Simulation summary

Q: What does r²SCAN give for Pt2Pd3Fe2 in Cmmm?
A: The E_f is -0.18 eV per atom.